{"formula": "orthorhombic B3 C1 Hf3", "sg": "#63", "xc": "DFT-r2SCAN", "energy above hull [meV/atom]": 38, "cohesive energy [eV/atom]": 7.45, "states at Fermi level [per eV per atom]": 0.25, "unenhanced Sommerfeld coefficient [mJ/(mol K²)]": 4.06, "density [g/cm³]": 11.9, "formation energy with spin-orbit coupling [eV/atom]": -0.983}
{"formula": "hexagonal intermetallic Hf3Co2RhAl3", "sg": "#189", "xc": "DFT-r2SCAN", "energy above hull [meV/atom]": 20, "cohesive energy [eV/atom]": 5.61, "states at Fermi level [per eV per atom]": 0.53, "unenhanced Sommerfeld coefficient [mJ/(mol K²)]": 11.25, "density [g/cm³]": 9.72, "formation energy with spin-orbit coupling [eV/atom]": -0.641}
{"formula": "orthorhombic intermetallic La2PdPtZn4", "sg": "#38", "xc": "DFT-r2SCAN", "energy above hull [meV/atom]": 12, "cohesive energy [eV/atom]": 3.63, "states at Fermi level [per eV per atom]": 0.46, "unenhanced Sommerfeld coefficient [mJ/(mol K²)]": 8.72, "density [g/cm³]": 8.76, "formation energy with spin-orbit coupling [eV/atom]": -0.686}
{"formula": "monoclinic rubidium protactinium neptunium sulfide (Rb3PaNp2S6)", "sg": "#12", "xc": "r2SCAN+rVV10", "energy above hull [meV/atom]": 18, "cohesive energy [eV/atom]": 4.99, "states at Fermi level [per eV per atom]": 0.45, "unenhanced Sommerfeld coefficient [mJ/(mol K²)]": 12.7, "density [g/cm³]": 5.69, "formation energy with spin-orbit coupling [eV/atom]": -1.796}
{"formula": "tetragonal strontium manganese silicide (SrMnSi)", "sg": "#129", "xc": "DFT-r2SCAN", "energy above hull [meV/atom]": 0.0, "cohesive energy [eV/atom]": 3.69, "states at Fermi level [per eV per atom]": 0.03, "unenhanced Sommerfeld coefficient [mJ/(mol K²)]": 0.21, "density [g/cm³]": 4.03}
{"formula": "BaCuNpS4", "sg": "P21/m", "xc": "DFT-r2SCAN", "energy above hull [meV/atom]": 64, "cohesive energy [eV/atom]": 4.75, "states at Fermi level [per eV per atom]": 0.28, "unenhanced Sommerfeld coefficient [mJ/(mol K²)]": 4.62, "density [g/cm³]": 5.94, "formation energy with spin-orbit coupling [eV/atom]": -1.579}
{"formula": "hexagonal uranium nickel phosphide (U2Ni12P7)", "sg": "#174", "xc": "DFT-r2SCAN", "energy above hull [meV/atom]": 9, "cohesive energy [eV/atom]": 5.02, "states at Fermi level [per eV per atom]": 0.69, "unenhanced Sommerfeld coefficient [mJ/(mol K²)]": 34.0, "density [g/cm³]": 8.93, "formation energy with spin-orbit coupling [eV/atom]": -0.711}
{"formula": "tetragonal intermetallic Ba5MgAg4", "sg": "#123", "xc": "DFT-r2SCAN", "energy above hull [meV/atom]": 42, "cohesive energy [eV/atom]": 2.52, "states at Fermi level [per eV per atom]": 0.92, "unenhanced Sommerfeld coefficient [mJ/(mol K²)]": 21.8, "density [g/cm³]": 5.35}
{"formula": "tetragonal lanthanum manganese boride (LaMn2B2)", "sg": "#139", "xc": "DFT-r2SCAN", "energy above hull [meV/atom]": 96, "cohesive energy [eV/atom]": 4.83, "states at Fermi level [per eV per atom]": 0.42, "unenhanced Sommerfeld coefficient [mJ/(mol K²)]": 4.95, "density [g/cm³]": 6.17}
{"formula": "Sr3Mn2WO9", "sg": "P-3m1", "xc": "DFT-r2SCAN", "energy above hull [meV/atom]": 0.0, "cohesive energy [eV/atom]": 5.78, "states at Fermi level [per eV per atom]": 0.03, "unenhanced Sommerfeld coefficient [mJ/(mol K²)]": 0.9, "density [g/cm³]": 6.37, "formation energy with spin-orbit coupling [eV/atom]": -2.750}
{"formula": "orthorhombic intermetallic Gd6Ni2Sn", "sg": "#71", "xc": "DFT-r2SCAN", "energy above hull [meV/atom]": 37, "cohesive energy [eV/atom]": 4.45, "states at Fermi level [per eV per atom]": 0.60, "unenhanced Sommerfeld coefficient [mJ/(mol K²)]": 12.78, "density [g/cm³]": 8.32, "formation energy with spin-orbit coupling [eV/atom]": -0.379}
{"formula": "tetragonal intermetallic Sr5Mg4Ag", "sg": "#123", "xc": "DFT-r2SCAN", "energy above hull [meV/atom]": 51, "cohesive energy [eV/atom]": 1.94, "states at Fermi level [per eV per atom]": 0.86, "unenhanced Sommerfeld coefficient [mJ/(mol K²)]": 20.2, "density [g/cm³]": 3.03}